Computed values

formula, space group, system, theory, remark, result
tetragonal Sr2MgMoO6, -, "antisite magnesium on the strontium sublattice (Mg(Sr)), in the growth that favours it most", r²SCAN with HSE06 band edges, -, "E_f(q = 0, E_F = E_VBM) 2.18 eV"
Nb2Se9, P-1, "O on Se's site, site 2i at 0.46 0.3 0.64, in the growth that favours it most", r²SCAN+rVV10 with HSE06 band edges, -, "E_f(q = +1, E_F = E_VBM) 1.91 eV; E_f(q = 0, E_F = E_VBM) 2.15 eV; E_f(q = -1, E_F = E_VBM) 2.83 eV; E_f(q = -2, E_F = E_VBM) 3.92 eV"
AgCd2GaS4, I-42m, "indium dopant on a cadmium site (In(Cd)), in the growth that favours it most", r²SCAN with HSE06 band edges, -, "E_f(q = +1, E_F = E_VBM) -1.13 eV; E_f(q = 0, E_F = E_VBM) 0.94 eV; E_f(q = -1, E_F = E_VBM) 3.81 eV"
Si2ON2, Cmc21, "Na on Si's site, in the growth that favours it most", r²SCAN with HSE06 band edges, -, "E_f(q = -2, E_F = E_VBM) 13.57 eV; E_f(q = -3, E_F = E_VBM) 17.12 eV"
Ti2Rh2SbAs, Pm, "hydrogen interstitial (H(i)), in the growth that favours it most", r²SCAN with HSE06 band edges, -, "E_f(q = +1, E_F = E_VBM) 1.04 eV; E_f(q = -1, E_F = E_VBM) 2.90 eV"
tetragonal PbTiO3, -, "vacancy on the titanium sublattice (V(Ti)), in the growth that favours it most", r²SCAN with HSE06 band edges, -, "E_f(q = +1, E_F = E_VBM) 4.68 eV; E_f(q = 0, E_F = E_VBM) 4.91 eV; E_f(q = -1, E_F = E_VBM) 5.31 eV; E_f(q = -4, E_F = E_VBM) 6.97 eV"
Mg2HfO4, C2/m, "lithium dopant on a magnesium site (Li(Mg)), in the growth that favours it most", r²SCAN with HSE06 band edges, further charges may be stable, "E_f(q = +1, E_F = E_VBM) 2.14 eV; E_f(q = 0, E_F = E_VBM) 1.38 eV; E_f(q = -1, E_F = E_VBM) 2.73 eV"
HP2-SiS2, P21/c, "interstitial H, in the growth that favours it most", r²SCAN with HSE06 band edges, -, "E_f(q = +1, E_F = E_VBM) -0.38 eV; E_f(q = -1, E_F = E_VBM) 4.30 eV"